DFT results

Formula  Space group  Theory  Result
monoclinic ordered ZrS1.5Se0.5  Pm, No. 6  rev-vdW-DF2  cell volume V 139.7 Å³; number of atoms in the cell 6
CsCuSnN2  P-4m2  DFT-PBEsol  cell volume V (5 atoms) 97.86 Å³; volume per atom 19.57 Å³